{"formula": "Mn4Co5Ga", "sg": "C2/m, #12", "xc": "DFT-r2SCAN", "mass per unit volume [g/cm³]": 8.49, "formation energy with respect to competing phases [meV atom⁻¹]": 51, "E_coh per atom [eV per atom]": 4.09, "DOS at the Fermi level [per eV per atom]": 0.66}
{"formula": "Pd2PbBi", "sg": "Cm, #8", "xc": "DFT-r2SCAN", "mass per unit volume [g/cm³]": 12.3}
{"formula": "CdGeO3 ilmenite", "sg": "R-3, #148", "measured": "CdGeO3 (diopside type, C2/c): density = 5.7 g/cm³ (direct density measurement)", "xc": "optB86b-vdW", "mass per unit volume [g/cm³]": 6.73, "formation energy with respect to competing phases [meV atom⁻¹]": 3}
{"formula": "SrLaCo2N2", "sg": "P-4m2, #115", "xc": "DFT-r2SCAN", "remark": "doubtful: a missing or small moment may come from starting with too little spin, or none", "mass per unit volume [g/cm³]": 6.317, "nearest-neighbor distance averaged over all atoms [Å]": 2.062, "unit-cell parameter a [Å]": 3.560, "c-axis length [Å]": 7.726, "average distance from the Co site to its 2 nearest neighbors [Å]": 1.780}